Computed values

formula & symmetry & method & ratio of the lowest phonon gap's upper edge to its lower (1 if there is no gap) by r2SCAN & zero-point energy by r2SCAN [meV per atom] & vibrational entropy at 298 K by r2SCAN [J/(mol K)] \\
\hline
Sc7Sn3N2 & I4/mmm & r2SCAN, harmonic & 1.11 & 42.4 & 330 \\